Compound, Space group, Method, Remark, Result
monoclinic OsCr3O6F2, P2, r2SCAN+rVV10, with spin-orbit coupling, energy above the lowest-energy combination of other phases 51 meV per atom
rhombohedral SnPdTe3, R-3m, r2SCAN+rVV10, -, energy above the lowest-energy combination of other phases 9 meV per atom; atomisation energy per atom 3.40 eV/atom
Ru2IrO5, Pmn21, r²SCAN, -, energy above the lowest-energy combination of other phases 54 meV per atom; atomisation energy per atom 5.26 eV/atom; density of states at the Fermi level 0.47 per eV per atom
tetragonal BeBaTe2, I-42d, r²SCAN, -, energy above the lowest-energy combination of other phases 139 meV per atom
VO, Cmcm, r2SCAN+U, -, energy above the lowest-energy combination of other phases 19 meV per atom
hexagonal Re4MoN3, P63/mmc, r²SCAN, -, energy above the lowest-energy combination of other phases 51 meV per atom; density of states at the Fermi level 0.31 per eV per atom
triclinic SiPF7, P1, r2SCAN+rVV10, -, energy above the lowest-energy combination of other phases 17 meV per atom
orthorhombic Lu2Sr2O5, Pbam, r²SCAN, -, energy above the lowest-energy combination of other phases 50 meV per atom; atomisation energy per atom 6.38 eV/atom
orthorhombic ThGdTe6, Amm2, r²SCAN, -, energy above the lowest-energy combination of other phases 20 meV per atom; density of states at the Fermi level 0.22 per eV per atom
Sc2SnO5, P-1, r2SCAN+rVV10, -, energy above the lowest-energy combination of other phases 54 meV per atom; atomisation energy per atom 6.39 eV/atom
tetragonal Sn2CuIrRhZr2Li, P-4m2, r2SCAN+rVV10, with spin-orbit coupling, energy above the lowest-energy combination of other phases 51 meV per atom
tetragonal MgCa3Te4, I4/mmm, r2SCAN+rVV10, -, energy above the lowest-energy combination of other phases 39 meV per atom
Na4SnP6O18, P1, r2SCAN+rVV10, -, energy above the lowest-energy combination of other phases 26 meV per atom
orthorhombic AlFe24Ti6Si17, Immm, r²SCAN, -, energy above the lowest-energy combination of other phases 6 meV per atom
trigonal AlFe2Sb, P-3m1, r2SCAN+rVV10, -, energy above the lowest-energy combination of other phases 31 meV per atom; density of states at the Fermi level 0.36 per eV per atom